Simulation summary

With r2SCAN, we obtain for tetragonal Nb₂NiIr [No. 123] a bulk modulus B0 of 238 GPa.
With r2SCAN, we obtain for VFe4Rh [F-43m] a magnetization of 1.34 T and a spin polarization P at the Fermi energy of -75 %.
Calculations on cubic LaNi₄Sn₁₂ [No. 204] with r2SCAN yield an average QTAIM atomic volume of La of 24.1 Å3, an average QTAIM atomic volume of Ni of 15.5 Å3 and an average QTAIM atomic volume of Sn of 25.1 Å3.
Calculations on orthorhombic CuInZrS₃ [No. 63] (elements: Cu and In) with r2SCAN yield a minimum Cu/In site-exchange energy of 2.69 eV.
Calculations on YPt5Sb [P4/mmm] with r2SCAN yield a resistivity ρ at 300 K of 17 uOhm cm.
Calculations on monoclinic KCO₂N₅ [No. 14] with r2SCAN yield an electron effective mass at 4° from the a axis of 7.3 m_0 and a me* (4° from c*) of 32 m_0.
With r2SCAN, we obtain for orthorhombic LiNdTi₂O₆ [No. 26] (at 300 K) a median mean free path (MFP) of heat-conducting phonons of 38 nm, a median group velocity vg of the heat carriers of 3.6 km/s and a median relaxation time τ of the heat carriers of 8.8 ps.
With r2SCAN+U, we obtain for monoclinic K₃LiNiO₄ [No. 15] a magnetic Curie temperature of 11 K, a TMF of 26 K, a TCW of 26 K, an energy width of the spin-wave spectrum of 13 meV, a spin-wave stiffness constant D of 13 meV Å² and an exchange stiffness constant of 0.08 pJ/m.
Calculations on ReSi on ZnO(10-10) with r2SCAN yield an areal energy density of the interface of 1.94 J/m^2.
Calculations on AlGaN₂(0001̄) covered by IrTe₂ with r2SCAN with HSE06 band edges (remark: this method failed its lab check) yield an n-type SBH of 2.98 eV and a p-type SBH of 1.20 eV.
Calculations on cubic Sr₄ZnTi₃O₁₂ [No. 229] with r2SCAN yield a bulk modulus of elasticity of 158 GPa.
With HSE06, we obtain for Sr2MnO2Cl2 [I4/mmm] a largest atomic spin magnetic moment of 4.298 Bohr magnetons.
With r2SCAN, we obtain for tetragonal Zr₂AgZn₂ [No. 127] a λ at the reflectance dip of 430 nm and a reflectance R(λ_dip) of 47 %.
Calculations on Mg3Co2Ga [Fd-3m] with r2SCAN yield a Co 3d electron count per atom (filled states) of 8.0, a normalized first moment of the occupied Co 3d projected density of states about EF of -1.94 eV, a Ga 4s electron count per atom (filled states) of 1.4, a normalized first moment of the occupied Ga 4s projected density of states about EF of -7.12 eV, a Ga 4p electron count per atom (filled states) of 3.1 and a normalized first moment of the occupied Ga 4p projected density of states about EF of -3.47 eV.
Calculations on tetragonal HfWO₄ [No. 109] with mBEEF (remark: doubtful: it includes the strain energy of another functional's geometry) yield an enthalpy of formation of -2.7 eV/atom.
Calculations on rhombohedral SrCa₂Pd₆PtB₂ [No. 166] with r2SCAN yield a bulk modulus B0 of 116 GPa.
With HSE06 with spin-orbit coupling where it matters, at 300 K, we obtain for SbCl3F2 [I-4] a m*_DOS,e (HSE06) of 0.76 m_0.
With r2SCAN with spin–orbit coupling, we obtain for electrons in PbZrO3 [R-3] a maximum S²σ/τ at room temperature of 26 ×10¹⁰ W/(m K² s), a maximum S²σ/τ at 600 K of 44 ×10¹⁰ W/(m K² s) and a maximum S²σ/τ at 900 K of 49 ×10¹⁰ W/(m K² s).
With r2SCAN+rVV10, we obtain for Pm-3m LaCd(110) on P-4m2 InGaSb2(100) [zincblende (110)] a shortest distance across the interface of 2.89 Å and an interface dipole potential step ΔV of -0.77 eV.
Calculations on ScNi2Ga [P63/mmc] with r2SCAN yield a CIELAB lightness L* of 75, an a* (CIELAB colour) of 5, a b* value of 4 and a C* of 7.
With r2SCAN with HSE06 band edges, we obtain for nitrogen on the oxygen site in monoclinic Ba₂BiSbO₆ (site 8j at 0.03 0.27 0.3, in the growth that favours it most) a formation energy in the +1 charge state with the Fermi level at the valence band maximum of 3.44 eV, a formation energy in the 0 charge state with the Fermi level at the valence band maximum of 3.49 eV and a formation energy in the -1 charge state with the Fermi level at the valence band maximum of 4.18 eV.
With r2SCAN+rVV10, we obtain for AgHg2AlTe4 [I-42m] a G-modulus of 15 GPa and a Young's modulus of 40 GPa.
Calculations on trigonal SrYIrO₆ [No. 163] with r2SCAN yield an Y 4d electron count per atom (filled states) of 1.1, a normalized first moment of the occupied Y 4d projected density of states about EF of -3.23 eV, an Ir 5d electron count per atom (filled states) of 5.8, a normalized first moment of the occupied Ir 5d projected density of states about EF of -5.80 eV, an O 2p electron count per atom (filled states) of 4.9 and a normalized first moment of the occupied O 2p projected density of states about EF of -2.67 eV.
With r2SCAN, we obtain for monoclinic CaPr₂B₁₀O₁₉ [No. 5] (remark: 4f levels left out) a ΔE_hull of 0.0 meV/atom and a ρ_calc of 3.73 g cm⁻³.